Computed values

compound & symmetry & functional & modulus of the Mn atomic spin moment with SO coupling [μB] \\
\hline
PbMnF6 (lead manganese fluoride) & Fm-3m & r2SCAN+U & 2.54 \\